At the r²SCAN with HSE06 band edges level, interstitial H in BeGeP2 (I-42d) shows a (-1/+1) level relative to the valence band maximum of 1.28 eV and a (-1/+1) level's depth below the conduction band minimum of 0.34 eV.

According to r2SCAN, a scandium vacancy defect (VSc) in cubic scandia (remark: the host may rearrange around v_Sc(+1)) has a (0/+1) level relative to the valence band maximum of 0.24 eV.